Simulation summary

[r²SCAN+rVV10 shifted to the HSE06 gap] triclinic C13H11N3O2Os in #2: direct optical absorption onset E_onset at 1 μm⁻¹ = 3.11 eV, calculated absorption onset relative to the band gap = 0.07 eV, direct optical absorption onset E_onset at 10 μm⁻¹ = 3.13 eV, direct-transition absorption coefficient α(589 nm) = 0.00 per μm, ideal solar cell efficiency for a 0.5 μm thick absorber with direct absorption only = 3.3 %
[r²SCAN] monoclinic Mg2Ge2As3P in #5, at 300 K: cutoff frequency for 50% of the phonon heat transport = 44 1/cm, cutoff frequency for 90% of the phonon heat transport = 107 1/cm
[r²SCAN+rVV10] amorphous Si0.84Ti0.16O2 (remark: a learned potential made the glass): harmonic specific heat at 100 K = 0.265 J g⁻¹ K⁻¹, harmonic specific heat at 150 K = 0.410 J g⁻¹ K⁻¹, harmonic specific heat at 200 K = 0.532 J g⁻¹ K⁻¹, harmonic specific heat at 250 K = 0.634 J g⁻¹ K⁻¹, harmonic specific heat at 300 K = 0.719 J g⁻¹ K⁻¹, harmonic specific heat at 400 K = 0.849 J g⁻¹ K⁻¹
[the study of a defect (r²SCAN, against HSE06's band edges)] orthorhombic barium metaniobate in #20, Ba-site Ag: defect formation energy E_f (EF at midgap, most favorable chemical potentials) = 0.59 eV
[r²SCAN] rhombohedral HfPdF6 in #148: palladium 4d occupation number per atom = 8.2, centre of gravity of the occupied Pd 4d states with respect to the top of the valence band = -1.22 eV, hafnium 5d occupation number per atom = 1.4, centre of gravity of the occupied Hf 5d states with respect to the top of the valence band = -4.39 eV, fluorine 2p occupation number per atom = 5.6, centre of gravity of the occupied F 2p states with respect to the top of the valence band = -3.47 eV
[r²SCAN with HSE06 band edges] chalcopyrite zinc silicon diarsenide in #122, As-site C: E(0/-1) - E_VBM = 0.03 eV, E_CBM - E(0/-1) = 1.74 eV
[r²SCAN] tetragonal Pd5ScSi in #123: elastic constant C11 = 242 GPa, elastic constant C12 = 152 GPa, elastic constant C13 = 120 GPa, elastic constant C33 = 259 GPa, elastic constant C44 = 68.8 GPa, elastic constant C66 = 106 GPa
[optB86b-vdW] rhombohedral GaCuSi2O6 in #155: near-Fermi-level density of states (DOS, window half-width ≈ 0.2 eV) = 0.220 states/eV per atom
[r²SCAN] Heusler SnAg2Li in #225: average QTAIM charge of Li = 0.87 e, average QTAIM charge of Ag = -0.42 e, average QTAIM charge of Sn = -0.03 e
[r²SCAN] monoclinic Pd2Ca2Ge in #15: near-Fermi-level density of states (DOS, window half-width ≈ 0.2 eV) = 0.507 states/eV per atom
[HSE] cubic cadmium(II) selenide in #216, temperature: 300: lattice thermal conductivity along the c axis at 300 K (BTE, HSE06) = 10.28 W/(m·K); vs experimental value: CdSe (hexagonal, P63mc): thermal conductivity = 6.9 W/(m K) (single crystal, along c)
[r²SCAN] V2CP MAX phase in P63/mmc: Im ε_inter at ħω = 0.5 eV = 34, Im ε_inter at ħω = 0.75 eV = 32, Im ε_inter at ħω = 1 eV = 44, Im ε_inter at ħω = 1.25 eV = 39, Im ε_inter at ħω = 1.5 eV = 28, Im ε_inter at ħω = 2 eV = 20